{"formula": "orthorhombic Ba-Cu-Al compound Ba2Cu2Al", "sg": "Immm", "xc": "r2SCAN", "absorption cross section per particle volume (C_abs/V) for a small sphere immersed in water, 400 to 700 nm [μm²/μm³]": 27, "absorption cross section per particle volume (C_abs/V) for a small sphere immersed in water, 700 to 1350 nm [μm²/μm³]": 5.9}
{"formula": "orthorhombic Sr3Ni2Ge3 (strontium nickel germanide)", "sg": "Cmcm", "xc": "r2SCAN", "absorption cross section per particle volume (C_abs/V) for a small sphere immersed in water, 400 to 700 nm [μm²/μm³]": 24, "absorption cross section per particle volume (C_abs/V) for a small sphere immersed in water, 700 to 1350 nm [μm²/μm³]": 9.0}
{"formula": "orthorhombic CaCoSi3 (calcium cobalt silicide)", "sg": "Cmmm", "xc": "r2SCAN", "absorption cross section per particle volume (C_abs/V) for a small sphere immersed in water, 400 to 700 nm [μm²/μm³]": 15, "absorption cross section per particle volume (C_abs/V) for a small sphere immersed in water, 700 to 1350 nm [μm²/μm³]": 9.3}
{"formula": "orthorhombic Mg-Rh-Ga compound Mg3RhGa", "sg": "Pmmn", "xc": "r2SCAN", "absorption cross section per particle volume (C_abs/V) for a small sphere immersed in water, 400 to 700 nm [μm²/μm³]": 18, "absorption cross section per particle volume (C_abs/V) for a small sphere immersed in water, 700 to 1350 nm [μm²/μm³]": 6.5}
{"formula": "monoclinic ordered Hf0.5Zr1.5S3", "sg": "C2/m", "xc": "r2SCAN", "absorption cross section per particle volume (C_abs/V) for a small sphere immersed in water, 400 to 700 nm [μm²/μm³]": 25, "absorption cross section per particle volume (C_abs/V) for a small sphere immersed in water, 700 to 1350 nm [μm²/μm³]": 11}
{"formula": "orthorhombic CaZn2AlSi (calcium zinc aluminum silicide)", "sg": "Imm2", "xc": "r2SCAN", "absorption cross section per particle volume (C_abs/V) for a small sphere immersed in water, 400 to 700 nm [μm²/μm³]": 9.1, "absorption cross section per particle volume (C_abs/V) for a small sphere immersed in water, 700 to 1350 nm [μm²/μm³]": 7.5}
{"formula": "hexagonal YScCSe", "sg": "P-6m2", "xc": "r2SCAN", "absorption cross section per particle volume (C_abs/V) for a small sphere immersed in water, 400 to 700 nm [μm²/μm³]": 12, "absorption cross section per particle volume (C_abs/V) for a small sphere immersed in water, 700 to 1350 nm [μm²/μm³]": 2.5}
{"formula": "YRh6Ge3Si", "sg": "P-6m2", "xc": "r2SCAN", "absorption cross section per particle volume (C_abs/V) for a small sphere immersed in water, 400 to 700 nm [μm²/μm³]": 14, "absorption cross section per particle volume (C_abs/V) for a small sphere immersed in water, 700 to 1350 nm [μm²/μm³]": 4.5}
{"formula": "Sr5In9", "sg": "R-3m", "xc": "r2SCAN", "absorption cross section per particle volume (C_abs/V) for a small sphere immersed in water, 400 to 700 nm [μm²/μm³]": 16, "absorption cross section per particle volume (C_abs/V) for a small sphere immersed in water, 700 to 1350 nm [μm²/μm³]": 5.0}
{"formula": "V6GaSi", "sg": "Pm-3", "xc": "r2SCAN", "absorption cross section per particle volume (C_abs/V) for a small sphere immersed in water, 400 to 700 nm [μm²/μm³]": 11, "absorption cross section per particle volume (C_abs/V) for a small sphere immersed in water, 700 to 1350 nm [μm²/μm³]": 4.0}
{"formula": "orthorhombic Y4Rh3Ge (yttrium rhodium germanide)", "sg": "Pmm2", "xc": "r2SCAN", "absorption cross section per particle volume (C_abs/V) for a small sphere immersed in water, 400 to 700 nm [μm²/μm³]": 16, "absorption cross section per particle volume (C_abs/V) for a small sphere immersed in water, 700 to 1350 nm [μm²/μm³]": 4.4}
{"formula": "orthorhombic Sc-Zn-In compound Sc2ZnIn2", "sg": "Amm2", "xc": "r2SCAN", "absorption cross section per particle volume (C_abs/V) for a small sphere immersed in water, 400 to 700 nm [μm²/μm³]": 15, "absorption cross section per particle volume (C_abs/V) for a small sphere immersed in water, 700 to 1350 nm [μm²/μm³]": 6.3}